Computed values

[r2SCAN+rVV10] Rb2Nd2NpS6 (C2/m, no. 12): M_tot (excl. 4f) = 0.00 μB per formula unit